{"compound": "GeAsSe", "space_group": "C2/m", "method": "r²SCAN+rVV10", "volume of the unit cell [Å³]": 298.7, "number of atoms in the cell": 12}
{"compound": "Ca₆SnGeO₂", "space_group": "Fm-3m", "method": "SevenNet-0 (machine-learned potential)", "unit cell volume [Å³]": 880.2, "number of atoms in the cell": 40, "volume per atom [Å³]": 22.00}
{"compound": "Hf₄Ti₂Si₃Ge", "space_group": "Cm", "method": "HSE06", "unit-cell volume [Å³]": 352.0, "number of atoms in the cell": 20}
{"compound": "YV2Ga2", "space_group": "I4/mmm", "method": "OFR2", "cell volume V (10 atoms) [Å³]": 171.2}
{"compound": "PbZnTe₂", "space_group": "P3m1", "method": "LDA", "unit cell volume [Å³]": 137.3, "number of formula units Z": 1}
{"compound": "HfTi₂Ga₄", "space_group": "Immm", "method": "r2SCAN", "unit cell volume [Å³]": 229.4, "number of atoms in the cell": 14}
{"compound": "cobalt aluminate spinel", "method": "r²SCAN+U", "unit-cell volume (56 atoms) [Å³]": 533.1}
{"compound": "MgFe2TiO6", "space_group": "R3", "method": "r²SCAN+U", "unit cell volume (hexagonal axes) [Å³]": 306.9, "number of atoms in the cell": 30}
{"compound": "ordered CdS₀.₅Se₀.₅", "space_group": "R-3m", "method": "LDA", "conventional cell volume (hexagonal axes) [Å³]": 242.3, "number of atoms in the cell": 12}
{"compound": "AgMg₂AlO₄", "space_group": "I-42m", "method": "r2SCAN", "unit cell volume [Å³]": 194.8, "number of atoms in the cell": 16, "volume per atom [Å³]": 12.17}
{"compound": "SrPbSn2O6", "space_group": "Amm2", "method": "MACE-MPA-0 (machine-learned potential)", "unit-cell volume [Å³]": 278.5, "number of formula units Z": 2}
{"compound": "SrMg₅", "space_group": "P6/mmm", "method": "PET-OMat-S (machine-learned potential)", "cell volume (Z = 1) [Å³]": 166.6}
{"compound": "ZnAu2Al", "space_group": "P4/mmm", "method": "r²SCAN+SOC", "cell volume V (4 atoms) [Å³]": 62.67}
{"compound": "Ga₄P₂AsSb", "space_group": "Cm", "method": "PET-OMAD-S (machine-learned potential)", "unit-cell volume [Å³]": 362.8, "number of formula units Z": 2}
{"compound": "chalcopyrite LiInSe2", "space_group": "I-42d", "method": "r²SCAN+rVV10", "cell volume [Å³]": 413.1, "number of atoms in the cell": 16}
{"compound": "WRuIr₂", "space_group": "P4/mmm", "method": "vdW-DF-cx", "unit cell volume [Å³]": 57.17, "number of formula units Z": 1}
{"compound": "sodium hexafluoroscandate (Na₃ScF₆)", "space_group": "Fm-3m", "method": "PBEsol", "unit cell volume (Z = 4) [Å³]": 576.6}
{"compound": "Cu₂InAlS₄", "space_group": "I-4", "method": "HSE06", "unit cell volume [Å³]": 321.2, "number of formula units Z": 2}
{"compound": "CaSn₃Ta₂O₁₂", "space_group": "P2/c", "method": "r²SCAN+rVV10", "volume of the unit cell [Å³]": 435.2, "number of atoms in the cell": 36}
{"compound": "Al₁₂P₉Sb₂As", "space_group": "Cm", "method": "PBE", "conventional cell volume (48 atoms) [Å³]": 1078}
{"compound": "Cu₂SbNS₈", "space_group": "C2", "method": "HSE06+D3(BJ)", "cell volume (Z = 2) [Å³]": 535.6, "volume per atom [Å³]": 22.32}
{"compound": "SnNb₂Se₄", "space_group": "R-3m", "method": "r²SCAN+rVV10", "conventional cell volume (hexagonal axes) [Å³]": 477.3, "number of atoms in the cell": 21}
{"compound": "Pd4Tl3", "space_group": "R-3", "method": "HSE06", "conventional cell volume (hexagonal axes, 42 atoms) [Å³]": 786.4}
{"compound": "Ga₅YN₆", "space_group": "P3m1", "method": "PBE", "unit cell volume (12 atoms) [Å³]": 153.3}